* cubic antiperovskite Na3OCl: HSE06 with spin-orbit coupling ΔE_valley (VBM, HSE06) 0.000 meV, difference between the minimum direct gap and the fundamental gap (HSE06+SOC) 0.00 eV